I | experimental | heat capacity 3.5 k_B per atom
I (293 K) | experimental | heat capacity 3.3 k_B per atom